Task: estimate the DFT (r2SCAN) result for Mg4NF5 [C2/m] (evaluated at temperature T = 300 K).
Answer: lattice contribution to the thermal conductivity parallel to a 2.0 W m⁻¹ K⁻¹, κL,b 4.4 W m⁻¹ K⁻¹ and lattice part of the thermal conductivity along c 1.7 W m⁻¹ K⁻¹

Q: What does r2SCAN+rVV10 give for RbHI3 [C2/m]?
A: The Rb 4p PDOS per atom integrated over occupied states is 6.0, the VBM-referenced center of mass of the occupied Rb 4p partial DOS is -10.12 eV, the H 1s PDOS per atom integrated over occupied states is 0.7, the VBM-referenced center of mass of the occupied H 1s partial DOS is -4.68 eV, the I 5p PDOS per atom integrated over occupied states is 5.3 and the VBM-referenced center of mass of the occupied I 5p partial DOS is -1.38 eV.

Task: estimate the DFT (r2SCAN) result for La2Th2O7 [R-3m].
Answer: E_form -4.0 eV/atom

Q: What does r2SCAN+rVV10 give for P2TeSe6 [R3]?
A: The stiffness coefficient c15 is -4.8 GPa.

Task: estimate the DFT (r2SCAN) result for La3Pd2Cu4 [C2/m].
Answer: resistivity × MFP, worst axis 19.3 ×10⁻¹⁶ Ω m²

Q: What does AMSET without the carriers' screening of phonons (r2SCAN's bands fitted to HSE06's, with spin-orbit coupling) give for CuTeCl5 [C2] (temperature: 300, bands: hse06, carriers: electrons, doping: 19)?
A: The μe (AMSET, 300 K) is 14 cm²/Vs, the μe (AMSET, 300 K, second-best axis) is 2 cm²/Vs, the relative contribution of polar optical phonons to electron scattering in the pure crystal at 300 K is 87 %, the polar optical phonon scattering rate of electrons in the pure crystal at 300 K is 198.3 per ps, the electron mobility at n = 10¹⁹ cm⁻³ and 300 K (AMSET) is 11 cm²/Vs and the σ (AMSET, ne = 10¹⁹ cm⁻³, T = 300 K) is 17 S/cm.

Task: estimate the DFT (r2SCAN) result for TiIr2Al intermetallic [Fm-3m].
Answer: frequency of the lowest Γ-point optical mode (negative values denote imaginary frequencies) 50.34 cm⁻¹

Q: What does hybrid DFT (HSE06) give for Sb substituting for As (site 4 of 5) in Ga5AlPAs5 [Cm] (1 in 20)?
A: The computed widest band gap in the vicinity of the Fermi level is 1.565 eV and the computed energy gap between occupied and unoccupied states is 1.565 eV.